* Li1 S2 V1 (space group P6<sub>3</sub>/mmc), temperature: 300, mass of: Li, mass: 23.0: Boltzmann equation in r2SCAN, with Li's mass set to 23 mean phonon Γ/ω at 300 K (r2SCAN BTE, atomic mass of one species altered) 1.73 %, relative coherence contribution to the lattice thermal conductivity at 300 K (BTE, r2SCAN, one element's mass changed) 2.06 %, four-phonon contribution to the total scattering rate of heat-carrying phonons at 300 K with one element's mass modified (BTE, r2SCAN) 14.5 %, phonon mean free path at 50% cumulative lattice thermal conductivity at 300 K (BTE, r2SCAN, one element's mass changed) 19.1 nm